We ran r2SCAN+rVV10 on ordered AgInTe1.5S0.5 (#5) and found that its E_f is -0.37 eV atom⁻¹.

We ran WC on AgCo2Sc (#123) (remark: doubtful: it includes the strain energy of another functional's geometry) and found that its E_f is 0.01 eV atom⁻¹.

When ordered Sn0.6Ge0.1Si0.3 (#160) is calculated with r2SCAN, the E_f is 0.16 eV atom⁻¹.

When O2V (#87) is calculated with r2SCAN+U, the E_f is -2.40 eV atom⁻¹. As measured, V2O4 (monoclinic distorted rutile, P21/c) has a formation enthalpy of -341.2 kcal/mol (298.15 K).

We ran r2SCAN+rVV10 on BaBr5Rb2Tl (#36) and found that its E_f is -1.86 eV atom⁻¹.

When C4H14F4N2O2V (P-1) is calculated with r2SCAN+rVV10, the E_f is -0.98 eV atom⁻¹.

When CaGa2PdSi (#44) is calculated with r2SCAN, the E_f is -0.62 eV atom⁻¹.

When CeLi3Te3 (#148) is calculated with r2SCAN+rVV10, the E_f is -1.35 eV atom⁻¹.

We ran r2SCAN on CuMnSc2Si4 (#38) (remark: doubtful: it includes the strain energy of another functional's geometry) and found that its E_f is -0.46 eV atom⁻¹.

We ran r2SCAN+U on AcCaO6Pu (#163) and found that its E_f is -3.02 eV atom⁻¹.

When Mg2NiMnO4 (P4/mmm) is calculated with r2SCAN+U, the E_f is -2.30 eV atom⁻¹.

We ran r2SCAN+rVV10 on F2O4PU (#59) and found that its E_f is -3.11 eV atom⁻¹.